Calculated properties

| Formula | Space group | Method | Remark | Result |
|---|---|---|---|---|
| Ti3Zn | Pm-3m, cubic | DFT (r2SCAN) | - | unit-cell volume 64.11 Å³; number of atoms in the cell 4; volume per atom 16.03 Å³ |
| SiTa5 | Cmmm, orthorhombic | DFT (r2SCAN) | - | unit-cell volume 206.5 Å³; number of atoms in the cell 12; volume per atom 17.21 Å³ |
| BeCN2 | I-4m2, tetragonal | PET-OMat-S (machine-learned potential) | - | unit-cell volume 76.92 Å³; number of formula units Z 2 |
| AlCo2Fe | Fm-3m, cubic | DFT (r2SCAN) | - | unit-cell volume 180.6 Å³; number of atoms in the cell 16 |
| N4Nb7Ta | P3m1, trigonal | DFT (r2SCAN) | - | unit-cell volume (12 atoms) 163.8 Å³ |
| Ga3Ni2Y2 | C2/m, monoclinic | DFT (r2SCAN) | - | unit-cell volume (Z = 2) 244.6 Å³ |
| Mo2NbNi3Ru3W3 | P-1, triclinic | PET-OMat-S (machine-learned potential) | - | unit-cell volume 171.0 Å³; number of atoms in the cell 12; volume per atom 14.25 Å³ |
| GaIn3SSe3 | P3m1, trigonal | PBE+D3(BJ) | - | unit-cell volume 216.5 Å³; number of formula units Z 1 |
| LuGa4 | I4/mmm | DFT (r2SCAN) | - | unit-cell volume (20 atoms) 370.8 Å³ |
| Cd3O4Zn | P-43m, cubic | PBE+D3(BJ) | - | unit-cell volume 121.7 Å³; number of formula units Z 1 |
| CsCl-type CoFe | - | DFT (PBEsol) | - | unit-cell volume 21.99 Å³; number of atoms in the cell 2 |
| GaSnV2 | P-6m2, hexagonal | DFT (r2SCAN) | - | unit-cell volume (12 atoms) 228.5 Å³ |
| C5H4F2OS2 | C2/c, monoclinic | r2SCAN+rVV10 | - | unit-cell volume 697.8 Å³; number of formula units Z 4 |
| zirconium silicon selenide | P4/nmm, tetragonal | DFT (r2SCAN) | - | unit-cell volume (6 atoms) 113.5 Å³ |
| Rh2TaZn | I4/mmm, tetragonal | DFT (r2SCAN) | - | unit-cell volume (8 atoms) 116.1 Å³ |
| Nb6TaW5 | Immm, orthorhombic | DFT (r2SCAN) | - | unit-cell volume (24 atoms) 407.8 Å³ |
| CrF6Ni | R-3, rhombohedral | DFT (PBEsol) | not the ground state | unit-cell volume (hexagonal axes, Z = 3) 275.5 Å³ |
| germania | Fddd, orthorhombic | DFT (PBEsol) | - | unit-cell volume (Z = 8) 252.3 Å³ |
| CHf2Si | Pmmn, orthorhombic | MACE-MPA-0 (machine-learned potential) | - | unit-cell volume 124.7 Å³; number of formula units Z 2; volume per atom 15.59 Å³ |
| Pt3Sc3Sn2 | P63/mcm, hexagonal | DFT (r2SCAN) | - | unit-cell volume (Z = 2) 321.1 Å³ |
| Ga2O5Se | P-1, triclinic | r2SCAN+rVV10 | - | unit-cell volume (Z = 4) 378.6 Å³ |
| Cs2Hg3I8 | Cm, monoclinic | B3LYP | it relaxed far from the starting structure | unit-cell volume (26 atoms) 1534 Å³; volume per atom 59.00 Å³ |
| Bi2IrO5 | C2/c, monoclinic | r2SCAN+rVV10 | - | unit-cell volume 440.0 Å³; number of formula units Z 4 |
| La5Pb2O12 | C2/m | r2SCAN+rVV10 | - | unit-cell volume 619.9 Å³; number of formula units Z 2 |